Cr3C2 in Cmcm, orthorhombic, (110) slab, 8.0 Å thick film by PBEsol+DMFT → electronic heat capacity coefficient γ 18.130 mJ/(mol K²)
Fe2CoSn3 in Cmmm, orthorhombic by PBEsol+DMFT → electronic heat capacity coefficient γ 84.90 mJ/(mol K²)
YSc2Ag6 in C2/m by DFT-r2SCAN → energy above hull 83 meV/atom, cohesive energy 3.48 eV/atom, states at Fermi level 0.45 per eV per atom, unenhanced Sommerfeld coefficient 9.63 mJ/(mol K²), density 7.76 g/cm³
CrFe2SnC in C2/m, monoclinic by DFT-r2SCAN → energy above hull 130 meV/atom, cohesive energy 4.61 eV/atom, states at Fermi level 0.42 per eV per atom, unenhanced Sommerfeld coefficient 4.95 mJ/(mol K²), density 7.68 g/cm³, formation energy with spin-orbit coupling 0.129 eV/atom